Calculated properties

Formula, Space group, Case, Theory, Remark, Result
GeSb4S7, P21/m, holes, r2SCAN+SOC, "The undoped crystal's own electrons and holes change the coefficient by 10 μV/K or more up to 10¹⁸ per cm³ at 900 K, and the second set's often at heavier doping and lower temperature too. Those values hang on the gap, and on giving electrons and holes the same relaxation time. r2SCAN usually makes a gap too narrow. HSE06 gives these bands a gap of 1.58 eV", "Seebeck coefficient (1e+18 cm⁻³ doping, 900 K) 677 uV/K; Seebeck coefficient (1e+19 cm⁻³ doping, 900 K) 502 uV/K; Seebeck coefficient (1e+20 cm⁻³ doping, 900 K) 307 uV/K; Seebeck coefficient (1e+21 cm⁻³ doping, 900 K) 136 uV/K"
Ti₄Ag₂O₉, #12, holes, HSE06+SOC, -, "Seebeck coefficient (1e+18 cm⁻³ doping, 900 K) 757 uV/K; Seebeck coefficient (1e+19 cm⁻³ doping, 900 K) 559 uV/K; Seebeck coefficient (1e+20 cm⁻³ doping, 900 K) 360 uV/K; Seebeck coefficient (1e+21 cm⁻³ doping, 900 K) 154 uV/K"
CaNa₆Br₈, #225, -, r2SCAN+rVV10, -, E(VB) − E(VB−1) 0.00 eV
gray elemental selenium, -, -, rev-vdW-DF2, doubtful: it relaxed to a cell whose proportions differ from the given one's by over 8%, electron band mass 0.10 m_0
Mg4PtZn2, R-3m, -, DFT-r2SCAN, -, resistivity–mean free path product along the worst axis 19.2 ×10⁻¹⁶ Ω m²
GaZnSc₂, #123, -, DFT-PBEsol, -, lowest ω_opt(Γ) (< 0 if imaginary) 58.72 cm⁻¹; ab-plane electron-phonon resistivity at room temperature 21.80 μΩ·cm; phonon contribution to the c-axis resistivity at room temperature 22.99 μΩ·cm; electron-phonon coupling constant λ 0.206; electron mean free path (EMFP) at room temperature 6.811 nm
Hf₁₈Si₁₉, #59, -, DFT-r2SCAN, -, cell volume per atom 16.8 Å3/atom
Ac₂BaH₈, #71, -, DFT-r2SCAN, -, calculated minimum vertical gap between the valence and conduction bands 3.13 eV; calculated electronic band gap Eg with SOC included 2.11 eV
HfTiIn, P4/nmm, on the lattice of HfZrIn, DFT-r2SCAN, -, lowest ω_opt(Γ) (< 0 if imaginary) 69.33 cm⁻¹
AuNiAgF₆, #163, -, r2SCAN+U, -, principal component of the electric field gradient at the fluorine site -11.3 ×10²¹ V/m²; ηQ(F) 0.91
BaPt6B2, P6/mmm, -, DFT-r2SCAN, -, partial DOS of Ba 5d states at EF per eV and Ba atom 0.081; partial DOS of Pt 5d states at EF per eV and Pt atom 0.27; partial DOS of B 2p states at EF per eV and B atom 0.16
RbCmW₂O₈, #15, -, DFT-r2SCAN, -, electron band mass 4.00 m_0
NbO(AsO4), P4/n, holes, r2SCAN+SOC, -, "Seebeck coefficient (1e+18 cm⁻³ doping, 300 K) 765 uV/K; Seebeck coefficient (1e+19 cm⁻³ doping, 300 K) 566 uV/K; Seebeck coefficient (1e+20 cm⁻³ doping, 300 K) 369 uV/K; Seebeck coefficient (1e+21 cm⁻³ doping, 300 K) 176 uV/K"
C14H11N3S2, P-1, -, r2SCAN+rVV10, -, formation energy relative to the convex hull 234 meV atom⁻¹; cohesive energy (E_coh) 5.10 eV per atom; theoretical density 1.58 g cm⁻³
Ga₄Co₂La₃, #12, -, DFT-r2SCAN, -, elastic stiffness constant C44 37.8 GPa; elastic stiffness constant C55 22.9 GPa; elastic stiffness constant C66 37.5 GPa; elastic stiffness constant C15 15.3 GPa; elastic stiffness constant C25 1.7 GPa; elastic stiffness constant C35 5.8 GPa
parakeldyshite (ZrNa₂Si₂O₇), #2, "(110) facet, O termination above Na", DFT-r2SCAN, -, displacement of surface oxygen atoms away from the middle of the slab -0.06 Å
SnScCuTe₃, #63, -, r2SCAN+rVV10, -, electron mass parallel to the b-axis 0.38 m_0; electron effective mass along a 0.43 m_0; effective mass of electrons along the crystallographic c axis 0.44 m_0
CaRu2Sn2B, P4/mmm, -, DFT-r2SCAN, -, principal component of the electric field gradient at the calcium site -0.38 ×10²¹ V/m²; ηQ(Ca) 0.00; magnitude of the Ca quadrupole coupling constant 0.373 MHz; max. NQR freq. (Ca) 0.080 MHz; principal component of the electric field gradient at the ruthenium site -4.37 ×10²¹ V/m²; ηQ(Ru) 0.70
PdPb2 on ZnO(0001), -, -, r2SCAN with HSE06 band edges, this method failed its lab check, n-type Schottky barrier height -0.37 eV; p-type Schottky barrier height 2.87 eV
AgAuTa, #129, -, PET-OMat-S (machine-learned potential), -, formation energy -0.08 eV per atom
In₄Pd₃Ir, #123, -, DFT-r2SCAN, -, resistivity–mean free path product along the worst axis 13.1 ×10⁻¹⁶ Ω m²
RbLuO2, R-3m, at 600 K, DFT-r2SCAN, -, "single-grain lattice thermal conductivity κl (a axis, 100 nm grain) 4.1 W m-1 K-1; intragranular κ_lat along the b axis (grain size 100 nm) 4.1 W m-1 K-1; phonon thermal conductivity in the c direction inside one 100 nm grain 1.9 W m-1 K-1"
AlFeSi, #70, -, "r2SCAN+DMFT at 600 K with a fixed double counting, paramagnetic", -, band gap of the paramagnetic state from DMFT 0.0 eV; largest equal-time local moment along one axis in DMFT 1.65 μB; largest screened local moment along one axis from paramagnetic DMFT 0.51 μB
InPS₄, #12, -, r2SCAN+rVV10, -, electron mass parallel to the b-axis 0.47 m_0; conduction-band effective mass at 5° from [101̄] 0.68 m_0; effective mass of electrons at an angle of 23° to the normal of the ab plane 0.91 m_0
BaH₂Te₂O₈, #14, -, DFT-r2SCAN, -, formation energy relative to the convex hull 0.0 meV atom⁻¹; cohesive energy (E_coh) 4.07 eV per atom; theoretical density 5.10 g cm⁻³; DFT+SOC formation energy -1.448 eV per atom
BiIn3Se6, P21/m, "Sn substituting for In (site 2 of 3), 1 in 12", SevenNet-0+D3(BJ) (machine-learned potential), -, energy of substitution 0.31 eV
V₂Ta₂PbO₁₁, #166, electrons, r2SCAN+SOC, -, peak thermoelectric power factor per relaxation time at room temperature for a thermopower magnitude of 100 μV/K or more 5.0 ×10¹⁰ W/(m K² s)
NpFeRa₂O₆, #139, -, r2SCAN+U, -, magnetic moment per atom 0.50 μB/atom
SrHfAs₂O₈, #147, -, DFT-HSE06, -, calculated band gap 5.83 eV
silver hydrogen fluoride (AgHF₂), #194, -, DFT-HSE06, -, electron band mass 0.59 m_0
HgCrO4, Cmcm, "(112) surface, no spin", r2SCAN+rVV10, -, surface energy γ 0.37 J m⁻²
CaLaAg2Pb2, P-3m1, -, DFT-PBEsol, -, "c33 65.06 GPa; c44 31.15 GPa; ν (Hill average) 0.248; longitudinal sound speed in the polycrystalline material 3.382 km s⁻¹; speed of sound (shear waves, polycrystal) 1.957 km s⁻¹; θD from elastic constants 219.7 K"